DFT results

Task: estimate the DFT-r2SCAN result for RhSe (space group No. 160).
Answer: Re(ε) at 633 nm 5.5 and ε2 at 633 nm 17

Q: What does DFT-PBEsol give for SnSiO4 (space group No. 149) (ordered, space group P312, 88% unlike pairs)?
A: The direction-averaged hole mass mh (harmonic mean) is 3.070 mₑ and the ΔE relative to the P63 configuration is -0.838 meV atom⁻¹.

Q: What does DFT-r2SCAN give for Y4Au10Cd3 (space group No. 64)?
A: The yttrium 4d density of states at the Fermi energy per eV per yttrium atom is 0.86, the gold 5d density of states at the Fermi energy per eV per gold atom is 0.053 and the cadmium 4d density of states at the Fermi energy per eV per cadmium atom is 0.007.

Task: estimate the r²SCAN+rVV10 shifted to the HSE06 gap result for C9H12N4O4S (space group P-1).
Answer: static index of refraction (electronic only) 1.74, electronic part of the relative permittivity (εel) 3.04, index of refraction at 589 nm 1.79, birefringence Δn at long wavelengths 0.369, birefringence at 589 nm 0.420 and Abbe value 20